Calculated properties

When Mo2SeS3 in P-6m2 (at 600 K) is calculated with r²SCAN+rVV10, the lattice thermal conductivity (a) is 41 W/(m K), the lattice thermal conductivity (b) is 41 W/(m K) and the lattice thermal conductivity (c) is 0.69 W/(m K).
We ran r2SCAN on BaNd2CoS5 in I4/mcm (at 300 kelvin) and found that its lattice thermal conductivity (a) is 1.5 W/(m K), its lattice thermal conductivity (b) is 1.5 W/(m K) and its lattice thermal conductivity (c) is 1.6 W/(m K).
We ran r2SCAN on BaGeN2 in Cmce (at 600 kelvin) and found that its lattice thermal conductivity is 1.9 W/(m K), its isotopically pure lattice thermal conductivity is 1.9 W/(m K), its lattice thermal conductivity in 100 nm grains is 1.7 W/(m K), its lattice thermal diffusivity is 0.81 mm²/s, its isochoric heat capacity is 2.32 MJ/(m³ K) and its heat capacity weighted anharmonic linewidth percent of frequency is 5.1.
We ran r2SCAN on BiMgO3 in R3 (at 300 kelvin) and found that its lattice thermal conductivity is 3.5 W/(m K), its isotopically pure lattice thermal conductivity is 3.5 W/(m K), its lattice thermal conductivity in 100 nm grains is 2.3 W/(m K), its lattice thermal diffusivity is 1.3 mm²/s, its isochoric heat capacity is 2.66 MJ/(m³ K) and its heat capacity weighted anharmonic linewidth percent of frequency is 3.1.